First-principles data

With DFT (r2SCAN), we obtain for trigonal As2 La1 Li3 [#164] a unit cell volume (6 atoms) of 115.6 Å³.
With PET-OMat-S (machine-learned potential), we obtain for cubic Cu3 Mn1 N1 [#221] a volume of the unit cell of 59.36 Å³, a number of atoms in the cell of 5 and a volume per atom of 11.87 Å³.